Computed values

* AuInSe2 [I-42m], start: r²SCAN: G0W0@r2SCAN minimum direct gap from r²SCAN-based G₀W₀ 3.00 eV, G₀W₀/r²SCAN gap difference Eg(direct) − Eg(fundamental) 0.19 eV
* CaLaZn2 [Fm-3m]: r²SCAN L* 83, CIELAB a* -4, yellowness (b*) -2, CIELAB chroma C* 5
* Zr-V-Ni-Ru compound Zr4V4Ni3Ru [Amm2, No. 38]: r2SCAN + SOC spin-only magnetisation 0.20 T
* LiPaZrS4 (lithium protactinium zirconium sulfide) [Imma, No. 74]: r²SCAN total magnetic moment per atom 0.3 μ_B/atom
* Ta-Nb compound Ta4Nb [I4/m, No. 87]: PBEsol + SOC high-energy cut-off of the phonon spectrum 25 meV
* La2Cu2Se5 (lanthanum copper selenide) [P4_2/m, No. 84]: GGA-PBEsol (remark: without LO-TO splitting) top zone-centre optical mode 210 cm⁻¹
* ScAl2Ge [I4/mmm]: r2SCAN with the coupling to phonons γ (r2SCAN, with SOC correction if any) 3.24 mJ/(mol K²)
* Zr4Ti2Ga3C3 (zirconium titanium gallium carbide) [C2/c, No. 15]: r²SCAN calculated Eg 0.0 eV